Calculated properties

Compound & Space group & Theory & Result \\
\hline
Cl$_{8}$H$_{2}$Np & C2/m, monoclinic & r²SCAN+rVV10 & electron effective mass along [010] 12 m_e; electron effective mass along a direction 2° from [100] 18 m_e \\
CuFe$_{3}$O$_{16}$P$_{4}$ & Pm, monoclinic & r²SCAN+U & electron effective mass along [010] 1.5 m_e; electron effective mass along a 10 m_e \\
C10H18O2 & C2 & r²SCAN+rVV10 & m$_{e}$* at 5° from c 2.4 m_e; m$_{e}$* at 5° from the (100) plane normal 11 m_e; electron effective mass along [010] 18 m_e \\
BrS$_{3}$Tl & P$\bar{1}$, triclinic & r²SCAN+rVV10 & electron effective mass along a direction 2° from [100] 1.2 m_e; m$_{e}$* at 17° from c 4.8 m_e; electron effective mass m* along a direction tilted 15° from the reciprocal axis b* 7.5 m_e \\
BeKSe$_{3}$V & Cmcm, orthorhombic & DFT (r2SCAN) & electron effective mass along a 0.55 m_e; electron effective mass along [010] 11 m_e; electron m* (∥ c) 14 m_e \\
AgGdTe$_{2}$ & P$\bar{4}$2$_{1}$m, tetragonal & r²SCAN+rVV10 & in-plane electron effective mass m*$_{ab}$ 0.63 m_e; electron m* (∥ c) 0.68 m_e \\
Ba$_{3}$O$_{6}$RhY & R$\bar{3}$c, rhombohedral & DFT (r2SCAN) & in-plane electron effective mass m*$_{ab}$ 4.0 m_e; electron m* (∥ c) 1.9 m_e \\
PtAu2F6 & P21/c & r²SCAN+rVV10 & electron effective mass along [010] 1.2 m_e; m$_{e}$* at 3° from the (100) plane normal 1.9 m_e; m$_{e}$* at 3° from c 7.1 m_e \\
NbO$_{4}$PbRb & P2$_{1}$/m, monoclinic & DFT (r2SCAN) & electron effective mass along a 0.59 m_e; electron effective mass along [010] 0.68 m_e \\
F$_{6}$HfK$_{2}$ & C2/c, monoclinic & DFT (r2SCAN) & m$_{e}$* at 5° from c 2.8 m_e; m$_{e}$* at 5° from the (100) plane normal 16 m_e; electron effective mass along [010] 16 m_e \\
Mg$_{2}$PaS$_{6}$Tl$_{3}$ & C2/m, monoclinic & DFT (r2SCAN) & electron effective mass m$_{e}$* at 6° from the (001) normal 1.6 m_e; electron effective mass along a direction 6° from [100] 3.5 m_e; electron effective mass along [010] 3.6 m_e \\
triclinic AuN₂Te & #2 & r²SCAN+rVV10 & electron effective mass along a direction 5° from [100] 0.29 m_e; effective mass of electrons at an angle of 8° to the crystallographic b axis 2.0 m_e; electron effective mass m$_{e}$* at 2° from the (001) normal 21 m_e \\